Simulation summary

r²SCAN+U+rVV10 run on Cl4CrK2 in I4/mmm finished: volume per atom = 27 Å³ per atom